Ac3Pt8Au (space group R3m) by r²SCAN → shear modulus of elasticity 46 GPa, elastic modulus 124 GPa
ScY4N4 (space group I4/m, no. 87) by r²SCAN → shear modulus of elasticity 101 GPa, elastic modulus 242 GPa